Computed values

Q: What does BEEF-vdW give for La2Ni2Zn (Immm)?
A: The volume of the conventional unit cell (Z = 2) is 213.0 Å³ and the volume per atom is 21.30 Å³.

Task: estimate the r2SCAN+U result for FeLiO4Rb2 (Cmc2_1).
Answer: volume of the conventional unit cell (32 atoms) 525.8 Å³ and volume per atom 16.43 Å³

Q: What does r2SCAN+rVV10 give for S2Sn (I-42d)?
A: The volume of the conventional unit cell (12 atoms) is 323.0 Å³.

Q: What does HSE06 hybrid DFT give for cubic CaO3Ti (Pm-3m)?
A: The volume of the conventional unit cell (Z = 1) is 56.70 Å³ and the volume per atom is 11.34 Å³.

Task: estimate the HISS result for Mg3NbAu4 (P4/mmm).
Answer: volume of the conventional unit cell 139.6 Å³ and number of atoms in the cell 8

Task: estimate the r2SCAN meta-GGA result for Al3CuN2S2 (P-4m2).
Answer: volume of the conventional unit cell (Z = 1) 111.3 Å³

Task: estimate the PET-OMat-S (machine-learned potential) result for Co3Mn4Ni (Im-3m).
Answer: volume of the conventional unit cell 189.6 Å³ and number of formula units Z 2

Task: estimate the r2SCAN+U result for Al2O5V (C2/c).
Answer: volume of the conventional unit cell 294.1 Å³ and number of atoms in the cell 32

Q: What does HSE06 hybrid DFT give for MgRh2W (Cmmm)?
A: The volume of the conventional unit cell (8 atoms) is 116.6 Å³.

Q: What does r2SCAN+U give for CrO3V (P-1)?
A: The volume of the conventional unit cell (Z = 4) is 198.6 Å³ and the volume per atom is 9.930 Å³.

Task: estimate the HSE06 hybrid DFT result for CuMgRhZr (P-42m).
Answer: volume of the conventional unit cell (Z = 4) 263.0 Å³

Task: estimate the HSE06 hybrid DFT result for BaSr3Zr4O12 (P-42m).
Answer: volume of the conventional unit cell 282.0 Å³, number of formula units Z 1 and volume per atom 14.10 Å³

Task: estimate the r2SCAN meta-GGA result for LiMg5Sn5VN12 (Pc).
Answer: volume of the conventional unit cell (Z = 2) 646.1 Å³

Q: What does DFT (PBE) give for C6Fe12Ni11 (Fm-3m)?
A: The volume of the conventional unit cell (116 atoms) is 1121 Å³.

Task: estimate the optB86b-vdW result for Cs2SnP2Se6 (P21/c).
Answer: volume of the conventional unit cell 1432 Å³ and number of atoms in the cell 44

Task: estimate the DFT (PBE) result for HfTiNbN3 (P3m1).
Answer: volume of the conventional unit cell (6 atoms) 64.31 Å³ and volume per atom 10.72 Å³

Task: estimate the GFN1-xTB (tight binding) result for Al5As3P2 (C2).
Answer: volume of the conventional unit cell 429.5 Å³ and number of formula units Z 2

Q: What does r2SCAN+SOC give for WGe5C6 (C222)?
A: The volume of the conventional unit cell is 296.9 Å³ and the number of formula units Z is 2.

Task: estimate the r2SCAN+rVV10 result for CoMnRuV (F-43m).
Answer: volume of the conventional unit cell 202.1 Å³ and number of atoms in the cell 16

Task: estimate the DFT (PBE) result for AlGaO3 (R32).
Answer: volume of the conventional unit cell (hexagonal axes) 282.6 Å³ and number of formula units Z 6

Q: What does DFT (PBEsol) give for pyrite-type MgTe2?
A: The volume of the conventional unit cell is 342.9 Å³, the number of formula units Z is 4 and the volume per atom is 28.58 Å³.

Task: estimate the r2SCAN meta-GGA result for Ba2H2I3Na (Imm2).
Answer: volume of the conventional unit cell 539.5 Å³, number of atoms in the cell 16 and volume per atom 33.72 Å³

Task: estimate the DFT-LDA result for Ge3PdSr (Fmm2).
Answer: volume of the conventional unit cell 396.8 Å³ and number of formula units Z 4

Q: What does HSE06 hybrid DFT give for L12 Al3Ti?
A: The volume of the conventional unit cell (Z = 1) is 61.84 Å³.

Q: What does r2SCAN meta-GGA give for Ge3Mg3Ni2 (Cmcm)?
A: The volume of the conventional unit cell (32 atoms) is 515.2 Å³.

Task: estimate the HSE06 hybrid DFT result for CoFK2O2 (P-3m1).
Answer: volume of the conventional unit cell 75.29 Å³ and number of atoms in the cell 6

Q: What does r2SCAN meta-GGA give for Hf3TiP4 (P-6m2)?
A: The volume of the conventional unit cell is 276.7 Å³ and the number of formula units Z is 2.

Task: estimate the r2SCAN+rVV10 result for Rh5V3 (Amm2).
Answer: volume of the conventional unit cell 212.8 Å³, number of formula units Z 2 and volume per atom 13.30 Å³

Q: What does r2SCAN+rVV10 give for TaFeNi2 (I4/mmm)?
A: The volume of the conventional unit cell (Z = 2) is 97.97 Å³ and the volume per atom is 12.25 Å³.

Task: estimate the rVV10 result for Ru4S3OCl4 (P3m1).
Answer: volume of the conventional unit cell (12 atoms) 222.9 Å³

Q: What does r2SCAN meta-GGA give for BaLaO5Ti2 (P4/mmm)?
A: The volume of the conventional unit cell is 121.7 Å³ and the number of formula units Z is 1.

Q: What does DFT-LDA give for BSb (P-6m2)?
A: The volume of the conventional unit cell is 86.99 Å³ and the number of atoms in the cell is 4.